DFT results

SrTiSiO₅ [C2/c], V_Ti | r²SCAN with HSE06 band edges (remark: further charges may be stable) | number of unpaired electrons per defect of charge +3: 1 | number of unpaired electrons per defect of charge +2: 0.00 | number of unpaired electrons per defect of charge +1: 1 | number of unpaired electrons per defect of charge -4: 0.00
Sc₅Ag₄Ga [P4/mmm] | r2SCAN meta-GGA | Bader volume averaged over Sc sites: 12.1 Å³ | Bader volume averaged over Ag sites: 27.5 Å³ | Bader volume averaged over Ga sites: 26.2 Å³